Formula & Symmetry & System & Functional & Result \\
\hline
orthorhombic ordered Hf$_{0.5}$Zr$_{0.5}$AsTe & Imm2 & - & r2SCAN meta-GGA & electronic density of states at the Fermi level N(E$_F$) 0.12 per eV per atom \\
tetragonal La$_2$AgAu$_4$Zn$_3$ & P$\bar{4}$m2 & - & r2SCAN meta-GGA & Fermi-level density of states g(E$_F$) in the presence of SOC 0.56 per eV per atom \\
LaPd2O4 & I41/a & (001) surface, ending in half a plane of La over 2 O & r2SCAN meta-GGA & direction-averaged surface stress (tensile positive) -0.4 N/m \\
Mg2AgAu3 & P4/mmm & - & r2SCAN meta-GGA & electric field gradient V$_{zz}$ at Mg 0.09 ×10²¹ V/m²; Mg quadrupolar asymmetry parameter η$_Q$ 0.00; absolute value of the nuclear quadrupole coupling constant of magnesium 0.411 MHz; frequency of the uppermost Mg NQR line 0.123 MHz \\